We ran r2SCAN with HSE06 band edges on antisite arsenic on the zinc sublattice in calcium zinc arsenide (CaZn2As2) [No. 164] (growth conditions most conducive to defect formation) (remark: further charges may be stable) and found that its formation energy at the VBM for charge state +1 is 1.32 eV and its formation energy at the VBM for charge state 0 is 2.60 eV.

We ran r2SCAN with HSE06 band edges on antisite silicon on the magnesium sublattice in diopside (CaMgSi2O6) [No. 15] (growth conditions most conducive to defect formation) (remark: further charges may be stable) and found that its formation energy at the VBM for charge state +2 is -6.05 eV and its formation energy at the VBM for charge state 0 is 4.48 eV.

When Mg on Ga's site in Cu2InGaO4 [P-3m1] (in the growth that favours it most) is calculated with r2SCAN with HSE06 band edges (remark: further charges may be stable), the formation energy at the VBM for charge state -1 is 0.92 eV.

When an arsenic vacancy in calcium copper arsenide (CaCuAs) [No. 194] (growth conditions most conducive to defect formation) is calculated with r2SCAN with HSE06 band edges (remark: further charges may be stable), the formation energy at the VBM for charge state +1 is 2.52 eV and the formation energy at the VBM for charge state 0 is 3.01 eV.

We ran r2SCAN with HSE06 band edges on nitrogen at the oxygen position in ordered Cd0.25Zn0.75O [No. 31] (2a site, fractional coordinates 0, 0.16, 0.58, growth limit where the defect forms most readily) and found that its formation energy at the VBM for charge state +1 is 3.11 eV, its formation energy at the VBM for charge state 0 is 3.01 eV and its formation energy at the VBM for charge state -1 is 4.46 eV.

When Cu vacancy in Cu2SiSe3 [Cc] (site 4a at 0 0.09 0, in the growth that favours it most) is calculated with r2SCAN with HSE06 band edges, the formation energy at the VBM for charge state 0 is 0.64 eV and the formation energy at the VBM for charge state -1 is 0.68 eV.

When Ba vacancy in BaCu6Ge2S8 [Pbcm] (in the growth that favours it most) is calculated with r2SCAN with HSE06 band edges (remark: further charges may be stable), the formation energy at the VBM for charge state -2 is 2.83 eV.

We ran r2SCAN with HSE06 band edges on carbon at the nitrogen position in ordered In0.25Al0.75N [No. 8] (Wyckoff position 2a at (0.69, 0, 0.69), chemical potentials set by the host's decomposition phases) and found that its formation energy at the VBM for charge state +1 is 3.78 eV, its formation energy at the VBM for charge state 0 is 4.27 eV and its formation energy at the VBM for charge state -1 is 5.52 eV.